Formula	Space group	Functional	Result
YCuSe2	P3m1	r²SCAN	conventional cell volume 92.24 Å³; number of formula units Z 1
SnIn2O5	C2/c, #15	r2SCAN+rVV10	conventional cell volume (Z = 4) 408.0 Å³
MoO3 (molybdenum trioxide)	Ama2, #40	r2SCAN+U	conventional cell volume (Z = 4) 208.2 Å³
AgTa3	Pm-3n, #223	EAM (force field)	conventional cell volume (8 atoms) 149.4 Å³
Al2CuAg2	R3m, #160	SevenNet-l3i5 (machine-learned potential)	conventional cell volume (hexagonal axes, Z = 3) 240.6 Å³
Hg3Sb2At2	P-1, #2	r2SCAN+rVV10	conventional cell volume 240.8 Å³; number of formula units Z 1
CuAgMg4	I422, #97	PET-OMat-S (machine-learned potential)	conventional cell volume 233.7 Å³; number of atoms in the cell 12; volume per atom 19.48 Å³
HgAg2Yb3Ge3	Cm, #8	PBEsol	conventional cell volume (Z = 4) 734.7 Å³